r²SCAN gives LaRhPO (P4/nmm) a formation energy relative to the convex hull of 0.0 meV/atom, an E_coh per atom of 6.16 eV/atom, a total density of states (TDOS) at EF of 0.31 per eV per atom, a γ_band of 2.96 mJ/(mol K²) and a mass per unit volume of 6.86 g/cc.

r²SCAN gives the hafnium nickel palladium arsenide Hf3Ni2Pd2As4 (Pm) a formation energy relative to the convex hull of 14 meV/atom, an E_coh per atom of 5.18 eV/atom, a total density of states (TDOS) at EF of 0.10 per eV per atom, a γ_band of 2.5 mJ/(mol K²), a mass per unit volume of 10.45 g/cc and a heat of formation with spin-orbit effects included of -0.811 eV/atom.

r²SCAN predicts that intermetallic DyIrIn (P-62m) (remark: 4f levels left out) has a formation energy relative to the convex hull of 0.0 meV/atom, a total density of states (TDOS) at EF of 0.60 per eV per atom, a γ_band of 4.26 mJ/(mol K²), a mass per unit volume of 12.33 g/cc and a heat of formation with spin-orbit effects included of -0.836 eV/atom.

r²SCAN predicts that intermetallic Fe5Rh (Cmmm) has a formation energy relative to the convex hull of 3 meV/atom, an E_coh per atom of 4.90 eV/atom, a total density of states (TDOS) at EF of 0.48 per eV per atom, a γ_band of 6.78 mJ/(mol K²) and a mass per unit volume of 8.59 g/cc.

r2SCAN+rVV10 predicts that intermetallic Ba3Rh (C2/m) has a formation energy relative to the convex hull of 0.0 meV/atom, an E_coh per atom of 3.32 eV/atom, a total density of states (TDOS) at EF of 0.78 per eV per atom, a γ_band of 7.32 mJ/(mol K²) and a mass per unit volume of 4.49 g/cc.

r2SCAN+rVV10 predicts that the barium indium nitride Ba6InN (C2/m) has a formation energy relative to the convex hull of 55 meV/atom, an E_coh per atom of 2.97 eV/atom, a total density of states (TDOS) at EF of 0.55 per eV per atom, a γ_band of 10.32 mJ/(mol K²) and a mass per unit volume of 4.69 g/cc.

r²SCAN gives the iron antimonide Fe4Sb3 (C2/m) a formation energy relative to the convex hull of 102 meV/atom, an E_coh per atom of 3.65 eV/atom, a total density of states (TDOS) at EF of 0.45 per eV per atom, a γ_band of 7.49 mJ/(mol K²), a mass per unit volume of 7.85 g/cc and a heat of formation with spin-orbit effects included of 0.105 eV/atom.

r²SCAN gives intermetallic BaAu2GaSn (P4/nmm) a formation energy relative to the convex hull of 0.0 meV/atom, an E_coh per atom of 3.63 eV/atom, a total density of states (TDOS) at EF of 0.54 per eV per atom, a γ_band of 6.35 mJ/(mol K²), a mass per unit volume of 9.75 g/cc and a heat of formation with spin-orbit effects included of -0.644 eV/atom.

r²SCAN predicts that intermetallic Tm2Co3Ga9 (Cmcm) has a formation energy relative to the convex hull of 0.0 meV/atom, a total density of states (TDOS) at EF of 0.34 per eV per atom, a γ_band of 11.2 mJ/(mol K²) and a mass per unit volume of 8.97 g/cc.

r²SCAN predicts that intermetallic Rh2Pt2Cu (C2/m) has a formation energy relative to the convex hull of 46 meV/atom, an E_coh per atom of 5.28 eV/atom, a total density of states (TDOS) at EF of 1.22 per eV per atom, a γ_band of 14.35 mJ/(mol K²), a mass per unit volume of 15.68 g/cc and a heat of formation with spin-orbit effects included of -0.051 eV/atom.

r²SCAN gives Y4GeAs2Se (P2/m) a formation energy relative to the convex hull of 12 meV/atom, an E_coh per atom of 5.30 eV/atom, a total density of states (TDOS) at EF of 0.12 per eV per atom, a γ_band of 2.24 mJ/(mol K²) and a mass per unit volume of 5.50 g/cc.

r²SCAN predicts that ScFeGe (I4/mmm) has a formation energy relative to the convex hull of 45 meV/atom, an E_coh per atom of 4.74 eV/atom, a total density of states (TDOS) at EF of 0.72 per eV per atom, a γ_band of 5.13 mJ/(mol K²) and a mass per unit volume of 5.81 g/cc.